Within r2SCAN meta-GGA, Zr3Fe2Pd2As4 in Pm (remark: metallic, and in good metals electrons carry most of the heat) is found to have a ratio of bulk to shear moduli (K/G) of 2.02, a longitudinal speed of sound of 5.13 km s⁻¹, a shear wave velocity of 2.80 km s⁻¹, an average speed of sound of 3.13 km s⁻¹, a Debye temperature (Θ_D) of 358 K and a lower limit of lattice thermal conductivity of 0.88 W/(m K). YIn₂GeTe₄ in P2/m was studied in r2SCAN+rVV10 (remark: metallic, and in good metals electrons carry most of the heat), where its ratio of bulk to shear moduli (K/G) equals 1.83, its longitudinal speed of sound equals 3.48 km s⁻¹, its shear wave velocity equals 1.96 km s⁻¹, its average speed of sound equals 2.18 km s⁻¹, its Debye temperature (Θ_D) equals 208 K and its lower limit of lattice thermal conductivity equals 0.42 W/(m K). Within r2SCAN meta-GGA, Ca₂TaN₃ in Cmc2₁ is found to have a ratio of bulk to shear moduli (K/G) of 1.81, a longitudinal speed of sound of 5.98 km s⁻¹, a shear wave velocity of 3.37 km s⁻¹, an average speed of sound of 3.75 km s⁻¹, a Debye temperature (Θ_D) of 461 K and a lower limit of lattice thermal conductivity of 1.2 W/(m K). Within r2SCAN meta-GGA, BaAuScS₃ in P2₁/m is found to have a ratio of bulk to shear moduli (K/G) of 2.17, a longitudinal speed of sound of 4.06 km s⁻¹, a shear wave velocity of 2.17 km s⁻¹, an average speed of sound of 2.42 km s⁻¹, a Debye temperature (Θ_D) of 253 K and a lower limit of lattice thermal conductivity of 0.57 W/(m K). Within r2SCAN+U, Bi₂FeGaO₆ in P1 is found to have a ratio of bulk to shear moduli (K/G) of 1.77, a longitudinal speed of sound of 4.24 km s⁻¹, a shear wave velocity of 2.41 km s⁻¹, an average speed of sound of 2.68 km s⁻¹, a Debye temperature (Θ_D) of 336 K and a lower limit of lattice thermal conductivity of 0.89 W/(m K). Sr₂InSn₄ in P2₁/m was studied in r2SCAN meta-GGA (remark: metallic, and in good metals electrons carry most of the heat), where its ratio of bulk to shear moduli (K/G) equals 3.22, its longitudinal speed of sound equals 2.94 km s⁻¹, its shear wave velocity equals 1.38 km s⁻¹, its average speed of sound equals 1.55 km s⁻¹, its Debye temperature (Θ_D) equals 147 K and its lower limit of lattice thermal conductivity equals 0.32 W/(m K). NiRh₂Ir₈ in C2/m was studied in r2SCAN meta-GGA (remark: metallic, and in good metals electrons carry most of the heat), where its ratio of bulk to shear moduli (K/G) equals 1.72, its longitudinal speed of sound equals 5.55 km s⁻¹, its shear wave velocity equals 3.17 km s⁻¹, its average speed of sound equals 3.53 km s⁻¹, its Debye temperature (Θ_D) equals 438 K and its lower limit of lattice thermal conductivity equals 1.1 W/(m K). BaIr₃Ga₂ in P6/mmm was studied in r2SCAN meta-GGA (remark: metallic, and in good metals electrons carry most of the heat), where its ratio of bulk to shear moduli (K/G) equals 2.03, its longitudinal speed of sound equals 4.47 km s⁻¹, its shear wave velocity equals 2.44 km s⁻¹, its average speed of sound equals 2.72 km s⁻¹, its Debye temperature (Θ_D) equals 307 K and its lower limit of lattice thermal conductivity equals 0.75 W/(m K).